Calculated properties

Compound, Symmetry, System, Method, Cubic anharmonic force as a percentage of the harmonic force at classical thermal displacements, % of heat-carrying phonon scattering from 4ph processes, Percent of lattice heat conduction due to interband phonon tunneling
In6Se7, P21/m, temperature: 300 K, r²SCAN+rVV10, 20, 15, 42